Calculated properties

Ag4GaAl (P-1) by r2SCAN => states at the Fermi level per eV per atom of its element (Ag 4d) 0.045, states at the Fermi level per eV per atom of its element (Ga 4s) 0.096, states at the Fermi level per eV per atom of its element (Ga 4p) 0.36, states at the Fermi level per eV per atom of its element (Al 3p) 0.38
Ti₃Mn₂In (P3m1) by r2SCAN => volume 16.6 Å³/atom
V₆O₇F₅ (Pm) by r²SCAN+U => states at the Fermi level per eV per atom of its element (V 3d) 0.60, states at the Fermi level per eV per atom of its element (O 2p) 0.15, states at the Fermi level per eV per atom of its element (F 2p) 0.026
NbWIr2 (P4/mmm) by r2SCAN => reflectance (450 nm) 57 %, reflectance (550 nm) 57 %, reflectance (633 nm) 53 %, reflectance (650 nm) 52 %
C₁₉H₂₀O (Cmc2₁), O-site vacancy, assuming phase equilibrium with the bulk decomposition products by r²SCAN+rVV10 with HSE06 band edges => formation energy with Fermi level in mid gap 2.95 eV
MgGa₂S₄ (magnesium gallium sulfide) (I4̄) by r2SCAN (remark: signs depend on the cell's orientation) => electrons' part of the Pockels coefficient (r41) 1.91 pm/V, electrons' part of the Pockels coefficient (r63) 2.01 pm/V, electrons' part of the Pockels coefficient (r13) 0.28 pm/V, electrons' part of the Pockels coefficient (r51) 0.27 pm/V
TiZnBi (I4/mmm) by r²SCAN+SOC => density of states within about 0.2 eV of the Fermi level 0.582 states/eV per atom
Ti₁₇O₂₄N₆ (C2) by r²SCAN+U => elastic constant (C44) 86.7 GPa, elastic constant (C55) 98.3 GPa, elastic constant (C66) 52.0 GPa, elastic constant (C15) 0.9 GPa, elastic constant (C25) -0.2 GPa, elastic constant (C35) -0.5 GPa
MoRhSi (Pnma) by r2SCAN => shear modulus 117 GPa, Young's modulus 305 GPa
Cd5S3Se2 (I-4m2), -2% uniaxial strain along [001] by HSE06 => lowest optical phonon at the zone centre (negative if imaginary) 39.22 cm⁻¹
NiInPuO₆ (P3̄1c) by r²SCAN+U => energy above hull 47 meV/atom, density 7.80 g/cm³, formation energy with spin-orbit coupling -2.066 eV/atom
SrGaF₅ (P2₁2₁2₁) by r2SCAN => quadrupole coupling size (Ga) 20.9 MHz, highest NQR line (Ga) 10.5 MHz